Calculated properties

We ran GGA-PBEsol on In₅SiS₄ in I4/m, No. 87 and found that its cell volume is 428.9 Å³ and its number of atoms in the cell is 20.